Simulation summary

formula & space group & case & theory & remark & result \\
\hline
AlNi3Te4Br4 & P1 & - & rev-vdW-DF2 & - & DOS near EF (about ±0.4 eV) 0.651 states/eV per atom \\
rhombohedral Al2NiRu4W & R-3m, #166 & - & HSE & doubtful: it includes the strain energy of another functional's geometry & heat of formation -0.5 eV per atom \\
monoclinic CdAg2SiTe2Se2 & C2, #5 & holes & HSE06 + spin-orbit coupling & - & thermopower at 300 K for a doping level of 1e+18 cm⁻³ 436 uV/K; thermopower at 300 K for a doping level of 1e+19 cm⁻³ 256 uV/K; thermopower at 300 K for a doping level of 1e+20 cm⁻³ 149 uV/K; thermopower at 300 K for a doping level of 1e+21 cm⁻³ 67 uV/K \\
orthorhombic ErLaO3 & Pnma, #62 & - & HSE & - & heat of formation -3.6 eV per atom \\
cubic Al5S8 & F-43m, #216 & - & r²SCAN & - & Al 3p orbital occupancy per atom 1.7; S 3p orbital occupancy per atom 4.7; normalized first moment of the occupied S 3p projected density of states about EF -2.50 eV \\
monoclinic Ca6AsN2I3 & C2/m, #12 & - & r²SCAN+rVV10 shifted to the HSE06 gap & - & index of refraction along b at a wavelength of 589 nm 2.47; index of refraction along a at a wavelength of 589 nm 2.47; refractive index along c* at a wavelength of 589 nm 2.50 \\
monoclinic RbAsCl4 & C2, #5 & - & GGA-PBEsol & - & largest normal-mode wavenumber at the simulation cell's Brillouin-zone center 372.3 cm⁻¹ \\
orthorhombic AgLaBaSe2S & Cmcm, #63 & magnesium atom occupying a lanthanum lattice site (Mg_{La}), under the most favorable growth conditions for the defect & r²SCAN+rVV10 with HSE06 band edges & further charges may be stable & defect formation enthalpy with the Fermi energy at midgap 0.65 eV \\